Computed values

[MACE-MPA-0 (machine-learned potential)] ZrWN2 (space group P-6): volume of the unit cell (Z = 3) = 139.5 Å³, volume per atom = 11.63 Å³
[r²SCAN+rVV10] TiGeSe3 (space group P-1): volume of the unit cell (10 atoms) = 230.4 Å³